{"compound": "ordered GaAs0.875P0.125", "space_group": "F-43m", "system": "electrons in the conduction band", "method": "PBEsol on HSE06 bands", "carrier drift mobility (300 K) [cm2/V·s]": 8400, "300 K thermoelectric weighted mobility (μW) [cm2/V·s]": 170, "diffusion coefficient D at room temperature [cm²/s]": 220, "transport relaxation time τ at room temperature [fs]": 390, "acoustic phonon contribution to resistivity (to the nearest 5%)": 15, "300 K effective mass for conductivity calculations [m_e]": 0.082}
{"compound": "rocksaline MgMoN2", "system": "valence-band holes", "method": "PBEsol on HSE06 bands", "drift mobility along the a axis at room temperature [cm2/V·s]": 750, "drift mobility along the c axis at room temperature [cm2/V·s]": 290}